{"compound": "YAgSi2", "space_group": "Cmcm", "method": "r²SCAN", "elastic modulus c11 [GPa]": 155, "elastic modulus c12 [GPa]": 71.6, "elastic modulus c13 [GPa]": 55.3, "elastic modulus c22 [GPa]": 190, "elastic modulus c23 [GPa]": 80.5, "elastic modulus c33 [GPa]": 159}